First-principles data

PET-OMat-S (machine-learned potential) run on cubic V3Cr5 [Im-3m, cubic] finished: lowest zone-center optical phonon frequency (negative if imaginary) = 195.6 cm-1
GGA-PBEsol run on tetragonal Ta8Ir [I4/mmm, tetragonal] finished: lowest zone-center optical phonon frequency (negative if imaginary) = 94.74 cm-1
GGA-PBEsol run on tetragonal Cd5S4Te [I-4, tetragonal] finished: lowest zone-center optical phonon frequency (negative if imaginary) = 48.53 cm-1
r²SCAN run on hexagonal RbNbTe2 [P-6m2, hexagonal] finished: lowest zone-center optical phonon frequency (negative if imaginary) = 65.67 cm-1, directionally averaged lattice thermal conductivity κL at 300 K = 3.614 W m⁻¹ K⁻¹, in-plane (⊥ c) lattice thermal conductivity at 300 K = 4.229 W m⁻¹ K⁻¹, c-axis lattice thermal conductivity at 300 K = 2.382 W m⁻¹ K⁻¹, average lattice thermal conductivity of the isotopically pure crystal at 300 K = 3.651 W m⁻¹ K⁻¹
GGA-PBEsol run on CsNaHgS2 [I-4m2] finished: lowest zone-center optical phonon frequency (negative if imaginary) = 40.27 cm-1
r²SCAN run on Rb2AgInI4 [P2/m] finished: lowest zone-center optical phonon frequency (negative if imaginary) = -34.99 cm-1, mean high-frequency relative permittivity = 3.865, polarization-averaged long-wavelength refractive index = 1.966
HSE run on BaFe2SbAs [I4mm] (remark: doubtful: a missing or small moment may come from starting with too little spin, or none) finished: lowest zone-center optical phonon frequency (negative if imaginary) = 87.10 cm-1
r²SCAN run on CdSnS2 [C2/m] finished: lowest zone-center optical phonon frequency (negative if imaginary) = 30.31 cm-1
GGA-PBEsol run on CuAlTe2 [I-42d], -2.4% biaxial strain in the (001) plane, other dimensions held finished: lowest zone-center optical phonon frequency (negative if imaginary) = 51.44 cm-1
GGA-PBEsol run on orthorhombic Ti2VSi2Ge [Cmmm, orthorhombic] finished: lowest zone-center optical phonon frequency (negative if imaginary) = 58.91 cm-1
GGA-PBEsol run on orthorhombic Ga2Sb4N3As3 [Pmm2, orthorhombic], lattice parameters set to Ga2Al4N3As3 values finished: lowest zone-center optical phonon frequency (negative if imaginary) = -168.2 cm-1
HSE run on orthorhombic Co2Sn3Pb [Fmm2, orthorhombic] finished: lowest zone-center optical phonon frequency (negative if imaginary) = 89.23 cm-1
rVV10 run on Sr2GaAl [R3m] (remark: doubtful: differences from other cells or methods may come from unequal k-meshes, smearings or other settings) finished: lowest zone-center optical phonon frequency (negative if imaginary) = 57.98 cm-1
PET-OMAD-S (machine-learned potential) run on Li2AlGaSe4 [I-4] finished: lowest zone-center optical phonon frequency (negative if imaginary) = 68.72 cm-1
HSE run on ScCu4Cd [F-43m], on the lattice of ScCu4In finished: lowest zone-center optical phonon frequency (negative if imaginary) = 102.7 cm-1
GFN1-xTB (tight binding) run on tetragonal HfSi3C4 [P-4m2, tetragonal] finished: lowest zone-center optical phonon frequency (negative if imaginary) = 96.27 cm-1